dimolybdenum nitride (Mo2N) in I4₁/amd | a learned potential, harmonic, on a structure that the potential relaxed and DFT didn't | ratio of the lowest phonon gap's upper edge to its lower (1 if there is no gap) by a learned potential 1.54 | zero-point energy by a learned potential 57.2 meV per atom | vibrational entropy at 298 K by a learned potential 70.8 J/(mol K)
Ag2As3Se6 in C2/m | DFT-r2SCAN | energy above hull 62 meV/atom | cohesive energy 2.76 eV/atom | states at Fermi level 0.36 per eV per atom | unenhanced Sommerfeld coefficient 9.3 mJ/(mol K²) | density 6.14 g/cm³
NdRh3B in Pm-3m | DFT-r2SCAN | vibrational entropy (50 K) 14.5 J/(mol K) | vibrational entropy (100 K) 52.5 J/(mol K) | vibrational entropy (200 K) 113.5 J/(mol K) | vibrational entropy (298 K) 155.5 J/(mol K) | vibrational entropy (600 K) 237.0 J/(mol K) | vibrational entropy (1000 K) 299.5 J/(mol K)
Ga₄Ag₂PdBa(101̄0) surface in R3̄m, thickness t = 3.8 Å | PBEsol+DMFT | electronic heat capacity coefficient γ 8.488 mJ/(mol K²)
BaAuZn2Ge in I4mm | DFT-r2SCAN | energy above hull 6 meV/atom | cohesive energy 2.97 eV/atom | states at Fermi level 0.33 per eV per atom | unenhanced Sommerfeld coefficient 3.90 mJ/(mol K²) | density 8.10 g/cm³ | formation energy with spin-orbit coupling -0.517 eV/atom
YNi2Ga in P63/mmc | DFT-r2SCAN | energy above hull 11 meV/atom | cohesive energy 4.62 eV/atom | states at Fermi level 0.53 per eV per atom | unenhanced Sommerfeld coefficient 5.00 mJ/(mol K²) | density 7.02 g/cm³
Fe₃Nb₂Si in P6₃/mmc | DFT-r2SCAN | energy above hull 0.0 meV/atom | cohesive energy 5.60 eV/atom | states at Fermi level 0.94 per eV per atom | unenhanced Sommerfeld coefficient 13.26 mJ/(mol K²) | density 7.89 g/cm³
Nb₂B in I4/mcm | DFT-r2SCAN | energy above hull 91 meV/atom | cohesive energy 6.85 eV/atom | states at Fermi level 0.54 per eV per atom | unenhanced Sommerfeld coefficient 3.84 mJ/(mol K²) | density 7.92 g/cm³
WMo4Rh5 in P4/mmm | DFT-r2SCAN | energy above hull 17 meV/atom | cohesive energy 5.95 eV/atom | states at Fermi level 0.48 per eV per atom | unenhanced Sommerfeld coefficient 11.4 mJ/(mol K²) | density 12.38 g/cm³ | formation energy with spin-orbit coupling -0.174 eV/atom
PtPdFeMg in F4̄3m | DFT-r2SCAN | energy above hull 72 meV/atom | cohesive energy 4.51 eV/atom | states at Fermi level 0.64 per eV per atom | unenhanced Sommerfeld coefficient 6.08 mJ/(mol K²) | density 10.75 g/cm³ | formation energy with spin-orbit coupling -0.456 eV/atom
LaAgO3 in Pbcm | DFT-r2SCAN | vibrational entropy (50 K) 9.0 J/(mol K) | vibrational entropy (100 K) 32.5 J/(mol K) | vibrational entropy (200 K) 78.5 J/(mol K) | vibrational entropy (298 K) 115.5 J/(mol K) | vibrational entropy (600 K) 193.5 J/(mol K) | vibrational entropy (1000 K) 255.0 J/(mol K)
Al₂Ir₂Fe₂NiTi in P4̄m2 | PBEsol+DMFT (remark: not the ground state) | electronic heat capacity coefficient γ 40.064 mJ/(mol K²)
Pd₂Mg in Pnma | DFT-r2SCAN | vibrational entropy (50 K) 10.8 J/(mol K) | vibrational entropy (100 K) 35.1 J/(mol K) | vibrational entropy (200 K) 75.0 J/(mol K) | vibrational entropy (298 K) 102.3 J/(mol K) | vibrational entropy (600 K) 153.0 J/(mol K) | vibrational entropy (1000 K) 190.8 J/(mol K)
Mg4CdTe5 in I-4m2 | DFT-r2SCAN | lowest optical phonon at the zone centre (negative if imaginary) 34.25 cm⁻¹ | mean Grüneisen parameter at 300 K 0.477 | heat capacity at constant pressure at 300 K 236.8 J/(mol K) | entropy at 298.15 K 403.5 J/(mol K)
Ir2TaGa in I4/mmm | DFT-r2SCAN | energy above hull 0.0 meV/atom | cohesive energy 6.92 eV/atom | states at Fermi level 0.15 per eV per atom | unenhanced Sommerfeld coefficient 1.44 mJ/(mol K²) | density 17.6 g/cm³ | formation energy with spin-orbit coupling -0.650 eV/atom
TaNb in Fd-3m | PBEsol+DMFT | electronic heat capacity coefficient γ 6.884 mJ/(mol K²); vs lab value: Nb0.5Ta0.5 (alloy, Im-3m): Sommerfeld coefficient 6.53 mJ/(mol K²)